First-principles data

Q: What does HSE12 give for the (0 0 1) face of orthorhombic NbNi4 intermetallic (space group Imma) (12.2 Å film)?
A: The computed VBM–CBM gap is 0.00 eV.

Task: estimate the HSE06 result for orthorhombic barium manganese gallium sulfide Ba2MnGaS5 (space group Cmc2_1).
Answer: computed VBM–CBM gap 0.78 eV

Task: estimate the r2SCAN result for trigonal La2Pd6Au intermetallic (space group P-3m1).
Answer: computed VBM–CBM gap 0.00 eV

Task: estimate the r2SCAN+rVV10 result for SbAs3Te6 (space group P21/m).
Answer: computed VBM–CBM gap 0.43 eV

Task: estimate the HSE06 result for tetragonal CuZnHgBSe4 (space group I-4) (+1% uniaxial strain along [100], other dimensions held).
Answer: computed VBM–CBM gap 1.25 eV

Q: What does r2SCAN give for orthorhombic niobium molybdenum silicide NbMo2Si6 (space group C222)?
A: The computed VBM–CBM gap is 0.00 eV.

Task: estimate the HSE06 result for monoclinic Cu2ZnGeS2Te2 (space group C2) (+1.2% biaxial strain in the (001) plane).
Answer: computed VBM–CBM gap 1.09 eV

Task: estimate the HSE06 result for rhombohedral rubidium calcium bromide Rb6CaBr8 (space group R-3).
Answer: computed VBM–CBM gap 5.39 eV

Q: What does PBEsol+D3 give for triclinic HgGa2Te2Se2 (space group P1)?
A: The computed VBM–CBM gap is 0.75 eV.

Q: What does r2SCANh give for RuGe53 (space group F-43m)?
A: The computed VBM–CBM gap is 0.49 eV.

Task: estimate the r2SCAN+rVV10 result for triclinic C14H24LiP (space group P-1).
Answer: computed VBM–CBM gap 4.44 eV

Task: estimate the HSE06 result for Y2Pd6Sb3 (space group P-62m).
Answer: computed VBM–CBM gap 0.00 eV

Task: estimate the B3PW91 result for monoclinic C2H5Cl (space group P2_1/c) (at 3 GPa).
Answer: computed VBM–CBM gap 7.38 eV

Q: What does LDA give for LaAuSi (space group Pmma)?
A: The computed VBM–CBM gap is 0.00 eV.

Q: What does HSE06+D3(BJ) give for CdO (space group Fm-3m)?
A: The computed VBM–CBM gap is 0.89 eV.
As measured, it has an optical gap of 2.3 eV (undoped).

Task: estimate the r2SCAN result for orthorhombic niobium tin antimonide Nb12Sn3Sb (space group Pmmm).
Answer: computed VBM–CBM gap 0.00 eV